First-principles data

PBEsol run on GaAl3N3P [Cm], -1.5% biaxial strain in the (010) plane finished: lowest zone-center optical phonon frequency (negative if imaginary) = 132.5 cm^-1
r2SCAN + SOC run on KCdAuS2 [P2/c] finished: r²SCAN energy gap with spin-orbit interaction = 2.34 eV
r2SCAN + SOC run on Cu2MoSe4 [I-42m], holes (remark: The undoped crystal's own electrons and holes change the coefficient by 10 μV/K or more up to 10¹⁸ per cm³ at 900 K, and the second set's often at heavier doping and lower temperature too. Those values hang on the gap, and on giving electrons and holes the same relaxation time. r2SCAN usually makes a gap too narrow. HSE06 gives these bands a gap of 1.51 eV) finished: 300 K Seebeck coefficient when doped to 1e+18 carriers per cubic centimeter = 555 μV/K, 300 K Seebeck coefficient when doped to 1e+19 carriers per cubic centimeter = 360 μV/K, 300 K Seebeck coefficient when doped to 1e+20 carriers per cubic centimeter = 191 μV/K, 300 K Seebeck coefficient when doped to 1e+21 carriers per cubic centimeter = 69 μV/K
r2SCAN run on Hf5Co2 [C2/c] finished: magnetization M = 0.00 Bohr magnetons per atom
r2SCAN run on Sc4InS2 [Cmcm] finished: free-carrier plasma energy without interband screening = 2.71 eV, minimum unscreened ħω_p over polarizations = 1.84 eV, lowest plasmon frequency = 12.65 eV, solar absorptivity of the opaque material = 50 %, visible light transmittance of a 10 nm film = 34 %, hyperbolic spectral bandwidth Δ(ħω) = 0.00 eV
PBEsol run on Fe2Pt4Ni5 [C2/m], neutral Pt vacancy (V_{Pt}) (next to 1 Fe, 7 Ni and 4 Pt), 33-atom cell finished: mean radial shift ⟨Δr⟩ of the defect's first neighbours (negative if inward) = -0.053 Å, largest host-atom relaxation distance = 0.136 Å
TM run on Na5InS4 [P21/m], Zn substituting for In, 1 in 4 finished: cell spin magnetic moment = 0.995 μB, largest atomic spin magnetic moment = 0.205 μB
r2SCAN run on Mg2NiCr3S8 [R-3m], at 600 K finished: percentage ratio of third-order to harmonic forces under classical thermal sampling = 24, percentage share of four-phonon interactions in the scattering of heat-conducting phonons = 14, coherence contribution to lattice thermal conductivity in percent = 15
r2SCAN run on MgFe6P4 [P-6m2] finished: imaginary dielectric function ε2 (interband only) at 0.5 eV = 60, imaginary dielectric function ε2 (interband only) at 0.75 eV = 45, imaginary dielectric function ε2 (interband only) at 1 eV = 42, imaginary dielectric function ε2 (interband only) at 1.25 eV = 31, imaginary dielectric function ε2 (interband only) at 1.5 eV = 22, imaginary dielectric function ε2 (interband only) at 2 eV = 18
r2SCAN+rVV10 run on ZnSnSb2 [I-42d] finished: specific heat c at room temperature = 0.226 J/(g K)
r2SCAN+rVV10 run on WMoTe4 [Cmm2] finished: number of 5d electrons per tungsten atom in filled states = 5.2, DOS-weighted average of E − E_VBM over occupied W 5d states = -2.40 eV, number of 4d electrons per molybdenum atom in filled states = 5.5, DOS-weighted average of E − E_VBM over occupied Mo 4d states = -2.22 eV, number of 5s electrons per tellurium atom in filled states = 1.8, DOS-weighted average of E − E_VBM over occupied Te 5s states = -11.31 eV
r2SCAN + SOC run on BiMgO3 [R3] (remark: The undoped crystal's own electrons and holes change the coefficient by 10 μV/K or more up to 10¹⁸ per cm³ at 900 K, and the second set's often at heavier doping and lower temperature too. Those values hang on the gap, and on giving electrons and holes the same relaxation time. r2SCAN usually makes a gap too narrow. HSE06 gives these bands a gap of 1.97 eV) finished: electrical conductivity per relaxation time σ/τ of the undoped material at 900 K = 0.0047 ×10¹⁸ per Ω m s
r2SCAN + SOC run on CuAlTeSe [Cc] finished: intrinsic carrier concentration at 900 K = 3.3e+15 cm^-3
r2SCAN run on VHfCN [R3m], -0.75% uniaxial strain along [1-100] finished: unit-cell edge length a = 3.080 Å, c-axis length = 15.06 Å, density = 10.23 g/cm³, mean nearest-neighbour distance = 2.142 Å, shortest V–X distance (X in the first shell) = 2.094 Å, first-shell V bond distance (max.) = 2.178 Å
r2SCAN+rVV10 with HSE06 band edges run on SnB2O3F2 [P31m], antisite O on the F sublattice (O_{F}) finished: no. of unpaired electrons for defect charge +1 = 0.00, no. of unpaired electrons for defect charge 0 = 1, no. of unpaired electrons for defect charge -1 = 0.00
HSE06 run on Ba2SbAs [Cm] finished: computed band-gap energy = 0.28 eV
HSE06 run on HfZn3Ga3 [R-3m], -1% biaxial strain in the (0001) plane finished: computed band-gap energy = 0.00 eV
r2SCAN run on Y2VMnC3 [C2/m] finished: K0 = 126 GPa
r2SCAN run on Fe6Al5 [C2/m] finished: shear elastic modulus = 77.0 GPa, Young's modulus E = 195 GPa, Poisson's ratio ν = 0.27, density = 5.44 g/cm³, bulk modulus = 138 GPa, elastic anisotropy index Aᵁ = 0.12
r2SCAN+rVV10 with HSE06 band edges run on K4ZnAs2 [R-3m], K vacancy, site 6c at 0 0 0.21, in the growth that favours it most (remark: further charges may be stable) finished: formation energy in the 0 charge state with the Fermi level at the valence band maximum = 1.29 eV, formation energy in the -1 charge state with the Fermi level at the valence band maximum = 2.01 eV
r2SCAN+rVV10 with HSE06 band edges run on film of GdAlO3(100) [Pnma] on Gd2O3(110) [Ia-3], coincidence cell 2 (remark: 4f levels left out) finished: VBO (GdAlO3 − Gd2O3) = -0.478 eV, CBO (GdAlO3 − Gd2O3) = 0.967 eV
r2SCAN with HSE06 band edges run on MgGa2GeN4 [I-42m], Ge vacancy (V_{Ge}) (remark: further charges may be stable) finished: ZPL for capture of a valence-band hole (initial charge state 0) = 2.00 eV, E_rel (h⁺ capture at q = 0) = 0.69 eV, avg. phonon energy (h⁺ capture at q = 0) = 59 meV, lower-bound Huang-Rhys factor for capture of a hole by the defect with charge 0 = 11.6, classical hole capture barrier (q = 0) = 0.63 eV, peak photon energy emitted if hole capture by the 0 charge state is radiative = 1.32 eV
mBEEF run on HfPtCuIn [F-43m] finished: electronic density of states near the Fermi level (within about 0.4 eV) = 0.345 states/eV per atom
r2SCAN run on KCu2Se2 [I4/mmm] finished: Vzz at the K nucleus = -0.55 ×10²¹ V/m², EFG asymmetry parameter η at the K site = 0.00, size of the K NMR quadrupolar coupling CQ = 0.805 MHz, highest ν_NQR(K) = 0.402 MHz, Vzz at the Cu nucleus = 2.28 ×10²¹ V/m², EFG asymmetry parameter η at the Cu site = 0.00
r2SCAN run on Sr3Cu2Fe2O5S2 [I4/mmm], (001) slab, terminated by half a layer of Cu, with S beneath finished: shift of the outer Cu atoms toward the vacuum, relative to the slab midplane = -0.56 Å
HSE06 run on melt-quenched amorphous HfSiO4, Ge substituting for Hf (Ge_{Hf}) (remark: this method failed its lab check; a learned potential made the glass) finished: σ[ε(0/-1)] over sites, level referenced to the VBM = 0.38 eV, σ[ε(-1/-2)] over sites, level referenced to the VBM = 0.42 eV, σ[ε(0/-2)] over sites, level referenced to the VBM = 0.38 eV
r2SCAN+rVV10 run on HfCo2Bi [P3] finished: volume per atom = 17.1 Å^3/atom
r2SCAN run on NiPt8 [I4/mmm] finished: volume per atom = 14.9 Å^3/atom
PBEsol run on monoclinic NbTe2 [C2/m], +4.5% biaxial strain in the (010) plane finished: electronic density of states near the Fermi level (within about 0.2 eV) = 0.433 states/eV per atom, E_strained − E_unstrained = 23.93 meV/atom, mean in-plane stress σ∥ (positive = tensile) = 3.295 GPa
r2SCAN with HSE06 band edges run on HgCdO2 [R-3m], Hg vacancy, in equilibrium with the phases into which the crystal would decompose (remark: further charges may be stable) finished: formation energy in the +2 charge state with the Fermi level at the valence band maximum = 0.50 eV, formation energy in the +1 charge state with the Fermi level at the valence band maximum = 0.97 eV, formation energy in the 0 charge state with the Fermi level at the valence band maximum = 2.78 eV, formation energy in the -1 charge state with the Fermi level at the valence band maximum = 4.55 eV, formation energy in the -2 charge state with the Fermi level at the valence band maximum = 6.24 eV
LDA (VWN) run on InAlPAs [R3m], at 2 GPa finished: computed Eg^dir = 1.159 eV
SevenNet-0 (machine-learned potential) run on Na4CuI5 [R-3m] finished: heat of formation = -1.10 eV/atom